Simulation summary

Within bond-order (force field), a (100)-oriented surface of Zn₂CdTe₃ (space group Cmc2₁, orthorhombic) (thickness t = 6.6 Å) is found to have a surface formation energy of 0.71 J m⁻².